With DFT (PBE), we obtain for NaBaBO₃ (#12) a magnetic moment of 0.00 μB per formula unit.
With hybrid DFT (HSE06), we obtain for LuHfSbO₆ (#149) a magnetic moment of 0.00 μB per formula unit.